Calculations on the tin zirconium titanium oxide Sn₂ZrTiO₆ (R3m) with PBEsol yield a unit cell volume (hexagonal axes) of 399.7 Å³ and a number of formula units Z of 3.

Calculations on Ba3La (Cmmm) with PET-OMat-S (machine-learned potential) yield a unit cell volume of 439.5 Å³ and a number of atoms in the cell of 8.

Calculations on H₂NbO₆Ta (R3) with PBEsol yield a unit cell volume (hexagonal axes) of 267.2 Å³, a number of atoms in the cell of 30 and a volume per atom of 8.908 Å³.

Calculations on GeRu₄Si₃ (P2₁) with r²SCAN yield a unit cell volume of 213.5 Å³ and a number of formula units Z of 2.

Calculations on rock-salt VO (Fm-3m) with r2SCAN+U yield a unit cell volume (Z = 4) of 80.08 Å³ and a volume per atom of 10.01 Å³.

With r²SCAN, we obtain for SrTlO6I (P312) a unit cell volume (9 atoms) of 138.0 Å³.

With HSE06, we obtain for Au₆GeRb₂Si (R3m) a unit cell volume (hexagonal axes) of 730.2 Å³ and a number of formula units Z of 3.

With vdW-DF2, we obtain for hcp Ti a unit cell volume (2 atoms) of 35.94 Å³.

Calculations on As₅Ga₃In₃Sb (Pm) with PET-OMat-S (machine-learned potential) yield a unit cell volume (12 atoms) of 332.7 Å³ and a volume per atom of 27.72 Å³.

Calculations on C₅Si₄Ti (I4̄m2) with GFN1-xTB (tight binding) yield a unit cell volume of 226.0 Å³ and a number of atoms in the cell of 20.

Calculations on the lead tin carbide PbSnC₂ (P3m1) with PBEsol yield a unit cell volume of 136.4 Å³ and a number of atoms in the cell of 8.

With r²SCAN, we obtain for NaAuAs (P63/mmc) a unit cell volume of 137.2 Å³ and a number of atoms in the cell of 6.

With EAM (force field), we obtain for intermetallic ZrAg₅ (P4/mmm) a unit cell volume (6 atoms) of 109.2 Å³ and a volume per atom of 18.20 Å³.

With OFR2, we obtain for the indium gallium phosphide InGaP₂ (Pmm2) a unit cell volume of 74.78 Å³, a number of atoms in the cell of 4 and a volume per atom of 18.70 Å³.

With PBEsol, we obtain for the molybdenum chloride MoCl₃ (Pm3̄m) a unit cell volume (Z = 1) of 105.2 Å³.

Calculations on NbSSe₃Sn (P3m1) with rev-vdW-DF2 yield a unit cell volume of 272.0 Å³, a number of atoms in the cell of 12 and a volume per atom of 22.67 Å³.